## W4NbSi3C8 in P3m1
PET-MAD-S 1.6 (machine-learned potential) results
unit cell volume: 190.7 Å³
number of atoms in the cell: 16
volume per atom: 11.92 Å³

## Sc2GdB6 in P6/mmm
DFT-r2SCAN results
unit cell volume (Z = 1): 98.19 Å³

## SnZnTe2 in P63mc
r2SCAN+D3(BJ) results
cell volume: 265.0 Å³
number of formula units Z: 2

## half-Heusler BiCoZr
DFT (LDA) results
unit cell volume (Z = 4): 224.6 Å³

## Co4TiGe6 in I-42m
DFT-r2SCAN results
unit cell volume: 315.7 Å³
number of formula units Z: 2

## Al2Ru3Mo in Cmmm
DFT-PBEsol results
unit-cell volume (12 atoms): 163.8 Å³

## TaMo3C4 in Pm-3m
AM05 results
conventional cell volume (Z = 1): 82.36 Å³

## Zn3MgO4 in I-42m
r2SCAN+rVV10 results
volume of the conventional unit cell: 187.2 Å³
number of formula units Z: 2
volume per atom: 11.70 Å³

## nickelous iodide in Pnma
r2SCAN+rVV10 results
unit cell volume (12 atoms): 343.9 Å³
volume per atom: 28.66 Å³

## MnAs2P2 in C2/c
DFT-PBE results
unit-cell volume: 338.8 Å³
number of formula units Z: 4
volume per atom: 16.94 Å³

## SnGe3Te4 in R3m
HSEsol results
cell volume V (hexagonal axes): 672.2 Å³
number of atoms in the cell: 24

## Y3V8MnGe10 in Cm
DFT-PBE results
cell volume V (44 atoms): 706.6 Å³